1. monoclinic CuOF2 (space group C2/m): HSE06 calculated band gap 3.80 eV
2. orthorhombic Ca4GaSi3 (space group Pmm2): r2SCAN bulk modulus 53 GPa
3. tetragonal Y2MnGaC (space group P4/mmm): r2SCAN net magnetic moment 0.00 μB/atom
4. rhombohedral Pt6Ga8Ge (space group R-3): r2SCAN colour CIELAB (L*) 80, colour CIELAB (a*) -4, colour CIELAB (b*) 4, colour CIELAB (C*) 6
5. K (110) covered by PtSb (10-10): r2SCAN+rVV10 work of separation 1.12 J/m², shortest distance across 3.19 Å, contact potential 2.18 eV
6. triclinic C9H6N2S (space group P-1): r2SCAN+rVV10 electron mass (at 7° from the normal to the ab plane) 1.1 m_e, electron mass (at 12° from b) 5.2 m_e, electron mass (at 12° from the normal to the bc plane) 19 m_e
7. orthorhombic Mn5GeSi2 (space group Amm2): r2SCAN net magnetic moment 1.79 μB/atom
8. rhombohedral Gd2MnAl3 (space group R-3m): r2SCAN density 6.10 g/cm³, energy above competing phases 12 meV/atom, cohesive energy 4.16 eV/atom, states at Fermi level 0.51 per eV per atom
9. monoclinic Y2Mn2C3 (space group C2/m): r2SCAN permittivity at 633 nm (ε1) 3.7, permittivity at 633 nm (ε2) 18
10. tetragonal ordered In0.75Ga0.25Sb (space group I-42m): HSE06+D3 calculated least direct gap 0.67 eV, calculated band gap with spin-orbit coupling 0.42 eV, density 5.88 g/cm³, energy above competing phases 6 meV/atom
11. ZrSnF6 (space group P2/c), holes: r2SCAN with spin–orbit coupling Seebeck coefficient at 600 K (doping 1e+18 per cm³) 686 μV/K, Seebeck coefficient at 600 K (doping 1e+19 per cm³) 489 μV/K, Seebeck coefficient at 600 K (doping 1e+20 per cm³) 297 μV/K, Seebeck coefficient at 600 K (doping 1e+21 per cm³) 138 μV/K
12. cubic BaSr2Mg (space group Fm-3m): PET-OMat-S (machine-learned potential) lowest optical phonon at the zone centre (negative if imaginary) 82.82 cm⁻¹
13. orthorhombic ZrSe5 (space group Cmcm): optB86b-vdW density 5.14 g/cm³, energy above competing phases 19 meV/atom, states at Fermi level 0.01 per eV per atom
14. Tl4Ce3YS8 (space group R-3m), at 300 K: r2SCAN+rVV10 lattice thermal conductivity 1.4 W/(m K), isotopically pure lattice thermal conductivity 1.4 W/(m K), lattice thermal conductivity in 100 nm grains 1.1 W/(m K), lattice thermal diffusivity 0.99 mm²/s, isochoric heat capacity 1.44 MJ/(m³ K), heat capacity weighted anharmonic linewidth percent of frequency 3.2
15. Ba3Ge6O9N4 (space group P3), electrons: r2SCAN with spin–orbit coupling Seebeck coefficient at 300 K (doping 1e+18 per cm³) -375 μV/K, Seebeck coefficient at 300 K (doping 1e+19 per cm³) -187 μV/K, Seebeck coefficient at 300 K (doping 1e+20 per cm³) -57 μV/K
16. monoclinic KNaN (space group C2/m): r2SCAN+rVV10 field gradient Vzz (K) 1.25 ×10²¹ V/m², field gradient's asymmetry (K) 0.35, quadrupole coupling size (K) 1.82 MHz, highest NQR line (K) 0.927 MHz, field gradient Vzz (Na) 0.23 ×10²¹ V/m², field gradient's asymmetry (Na) 0.60
17. triclinic Mo(SO4)2 (space group P-1): r2SCAN+U+rVV10 effective density of valence states at 300 K 2.6e+20 per cm³, distance to the next valence band of its spin 0.91 eV, distance to the valence top of the other spin 1.02 eV
18. monoclinic Zr7TaC4N4 (space group Pm), Zr-site Hf (site 5 of 7), 7.14% Hf: optB88-vdW density of states within about 0.4 eV of the Fermi level 0.313 states/eV per atom
19. SrTiO3 (space group Imma), Ti on Sr's site: HSE06 (remark: further charges may be stable; By its imaginary polar vibration the perfect crystal would distort at 0 K, and these numbers are for the undistorted form) transition level above valence band (+2/+1) 2.50 eV, transition level below conduction band (+2/+1) 0.88 eV
20. tetragonal barium copper sulfur fluoride (space group P4/nmm), F-site O: HSE06 transition level above valence band (0/-1) 0.12 eV, transition level below conduction band (0/-1) 2.64 eV
21. monoclinic Au2CuSn (space group Pm): PBEsol longitudinal speed of sound in a polycrystal 2.862 km/s, transverse speed of sound in a polycrystal 1.194 km/s, elastic Debye temperature 153.8 K
22. Cd2BeO3 (space group Cmc21), (310) surface, ending in O over Cd: r2SCAN calculated gap at face 1.18 eV
23. cubic HfZn (space group Pm-3m), (111) facet: r2SCAN+rVV10 surface energy 2.35 J/m2
24. tetragonal Ca2Zn4InGe3 (space group P-4m2): r2SCAN electrons per atom (filled shells, Ge 4s) 1.7, band centre from the Fermi level (filled shells, Ge 4s) -8.90 eV, electrons per atom (filled shells, Ge 4p) 4.0, band centre from the Fermi level (filled shells, Ge 4p) -3.13 eV